Computed values

At the r2SCAN level, the (111) surface of ZnCr2O4 (Fd-3m) shows an adsorption energy of whole NH3 in r2SCAN of -1.82 eV. At the r2SCAN level, a Zr3ScC4(100) slab (#221) shows an adsorption energy of whole NH3 in r2SCAN of -0.84 eV. According to r2SCAN, the (100) surface of AlGe14Si (F-43m) has an adsorption energy of whole NH3 in r2SCAN of -0.90 eV. At the r2SCAN level, the (110) surface of Sr6In2O (Fm-3m) shows an adsorption energy of whole NH3 in r2SCAN of -0.72 eV.